Simulation summary

Crystal  Symmetry  System  Functional  Cleavage energy [meV/Å²]  Mean of the two principal surface stresses (tension positive) [N/m]
AlCl3 (aluminum chloride)  C2/m  (001) face, outermost layer 3 Cl, subsurface 2 Al  r2SCAN+rVV10  13.1  0.0
Ge2Te3(0001) surface  P-31m  outermost layer 3 Te, subsurface Ge  r2SCAN+rVV10  22.0  0.1
Sb2Te3(0001) surface  P-3m1  outermost layer Te, subsurface Sb  r2SCAN+rVV10  19.1  0.1